Calculated properties

[DFT (r2SCAN)] Y3Ni2Ge3 in Cmcm, #63: Ni–Ge nearest-neighbor distance = 2.40 Å, Y–Ge nearest-neighbor distance = 2.94 Å
[DFT (r2SCAN)] LuScSe2BrCl in Pmm2 (remark: doubtful): harmonic mean of the directional hole effective masses = 0.611 m_0
[DFT (r2SCAN)] Mg6In5 in Cmmm: modulus of elasticity in shear = 15.1 GPa, Young's modulus = 40.4 GPa, Poisson's ratio ν = 0.34, mass density = 4.55 g/cc, incompressibility K = 42.2 GPa, universal anisotropy index A^U = 0.18
[r2SCAN + SOC] Ba3Sn2O7 in Cmmm, #65, electrons as charge carriers: Seebeck coefficient α for a doping density of 1e+18/cm³ at 300 K = -355 μV K⁻¹, Seebeck coefficient α for a doping density of 1e+19/cm³ at 300 K = -170 μV K⁻¹, Seebeck coefficient α for a doping density of 1e+20/cm³ at 300 K = -49 μV K⁻¹
[hybrid DFT (HSE06)] β-Ga2O3, diffusion of interstitial Be, doubly positive (remark: this method missed its lab check): E_m along [0 1 0] = 0.85 eV
[r2SCAN+rVV10] Ni2MnTe3(0001) in P63/mmc, #194: E_surf = 0.28 J/m^2
[DFT (r2SCAN)] BaAgF5 in C2/c, #15: electron density-of-states effective mass = 13 m_0, N_c at 300 K = 1.2e+21 cm^-3, energy of the next conduction band above the lowest one = 0.00 eV, effective hole mass = 1.7 m_0, hole density-of-states effective mass = 12 m_0, effective density of states for holes at T = 300 K = 1.1e+21 cm^-3
[DFT (r2SCAN)] Zr6RhPt in I4/mmm, #139: modulus of elasticity in shear = 51.6 GPa, Young's modulus = 136 GPa, Poisson's ratio ν = 0.32, mass density = 8.58 g/cc, incompressibility K = 121 GPa, universal anisotropy index A^U = 0.35
[r2SCAN+rVV10] Cs2NiFeS4 in Fddd, #70: formation enthalpy = -0.95 eV atom⁻¹
[DFT (r2SCAN)] AlSiCN in Pca21, #29: formation enthalpy = -0.91 eV atom⁻¹
[AMSET without the carriers' screening of phonons (r2SCAN's bands fitted to HSE06's, with spin-orbit coupling)] NaP in P212121, #19: Fröhlich scattering fraction for holes in the impurity-free crystal at 600 K = 98 %, best-to-worst-axis S²σ ratio at 600 K from AMSET, at the hole concentration that maximises the best-axis S²σ = 2.3, p-type PF_max (AMSET, best axis, 600 K) = 4.5 μW/(cm K²), σ (p = 10¹⁹ cm⁻³, 600 K, AMSET) = 7 S/cm, hole mobility at p = 10¹⁹ cm⁻³ and 600 K (AMSET) = 4 cm² V⁻¹ s⁻¹
[PBE+D3] RbBi2 in Fd-3m: formation enthalpy = -0.32 eV atom⁻¹
[HSE06 + SOC] MgS/MgS0.75Se0.0625Te0.1875 heterojunction on a (001) MgS0.75Se0.0625Te0.1875 substrate: conduction-band offset (MgS0.75Se0.0625Te0.1875 minus MgS) = -0.0538 eV, valence-band offset (MgS minus MgS0.75Se0.0625Te0.1875) = -0.955 eV, computed bandgap of MgS = 4.34 eV, computed bandgap of MgS0.75Se0.0625Te0.1875 = 3.33 eV
[DFT (r2SCAN)] BaBiF7 in P21/c, #14: computed smallest same-k valence-to-conduction gap with SOC = 2.97 eV
[DFT (r2SCAN)] La2YMgFe in P4/mmm, #123: La 5d projected DOS at the Fermi level (states/eV per La atom) = 1.03, La 4f projected DOS at the Fermi level (states/eV per La atom) = 0.17, Y 4d projected DOS at the Fermi level (states/eV per Y atom) = 1.28, Fe 3d projected DOS at the Fermi level (states/eV per Fe atom) = 0.76
[r2SCAN+rVV10] C8H22MnSi2 in P-1, #2: electron band mass = 5.30 m_0
[DFT (r2SCAN)] Sc3Zn4Ga4 in Immm, #71: mean atomic volume = 16.9 Å³ per atom
[DFT (r2SCAN)] FePSe in P21/c: bulk-to-shear modulus ratio = 1.18, v_l = 7.08 km/s, shear sound velocity = 4.47 km/s, average elastic wave velocity v_m = 4.92 km/s, θ_Debye = 601 K, κ_ph,min = 1.5 W/(m·K)
[DFT (r2SCAN)] FrSc(CO3)2 in C2/c: average QTAIM atomic volume of Fr = 38.3 Å^3, average QTAIM atomic volume of Sc = 8.6 Å^3, average QTAIM atomic volume of C = 3.0 Å^3, average QTAIM atomic volume of O = 15.9 Å^3
[r2SCAN+U] Ba2FeScO5 in P21/m, #11: electron occupation of the 2p subshell per oxygen atom = 5.2, VBM-referenced center of mass of the occupied O 2p partial DOS = -2.02 eV
[r2SCAN+rVV10] C14H15FN2O2S in P-1, #2: convex hull distance ΔE_hull = 204 meV/atom, atomization energy per atom = 4.87 eV atom⁻¹, mass density = 1.50 g/cc
[DFT (r2SCAN)] MgPd12Au3 in P4/mmm, #123: Fermi-level density of states g(E_F) in the presence of SOC = 1.10 per eV per atom
[r2SCAN+rVV10] Cs2MgGeTe4 in Fddd, #70: mean atomic volume = 41.8 Å³ per atom
[HSE06 + SOC] Ru2TiSi in Fm-3m, #225: thermopower of the undoped material at 600 K assuming DOS-proportional scattering = 419 μV K⁻¹, thermopower of the undoped material at 900 K assuming DOS-proportional scattering = 304 μV K⁻¹